{"formula": "Na₃LiAg₄Cl₈", "sg": "R-3m, #166", "xc": "DFT-r2SCAN", "atomic volume [Å³ per atom]": 21}